First-principles data

La2Si3 (space group Fmmm) by DFT (r2SCAN) -> total magnetic moment 0.00 μB per formula unit
PbTi2HfO6 (space group R32) by DFT-PBE (remark: another spin order may be lower) -> total magnetic moment 1.67 μB per formula unit
germanium(II) bromide (space group P4_2/mnm) by hybrid DFT (HSE06) -> total magnetic moment 0.00 μB per formula unit
NbFeAl (space group Amm2) by DFT (r2SCAN) -> total magnetic moment 0.97 μB per formula unit
K3Np3SnS8 (space group R-3m) by r2SCAN+rVV10 -> total magnetic moment 11.27 μB per formula unit
LiBa2OsO6 (space group Fm-3m) by DFT (r2SCAN) -> total magnetic moment 1.0 μB per formula unit
BeCd2ZnAs8 (space group P-1) by r2SCAN+rVV10 -> total magnetic moment 0.00 μB per formula unit
FeCo9 (space group P-6m2) by DFT-PBE (remark: another spin order may be lower) -> total magnetic moment 16.61 μB per formula unit
Zn3As2S2 (space group I41/amd) by r2SCAN+rVV10 -> total magnetic moment 0.00 μB per formula unit
Ru3Ge2 (space group P2_1) by DFT (r2SCAN) -> total magnetic moment 0.00 μB per formula unit
NdNiRuP2 (space group P4/nmm) by DFT (r2SCAN) (remark: 4f moments left out) -> total magnetic moment 0.00 μB per formula unit
NiNbO4 (space group C2/m) by DFT (r2SCAN) (remark: the magnetic order is undecided) -> total magnetic moment 1.00 μB per formula unit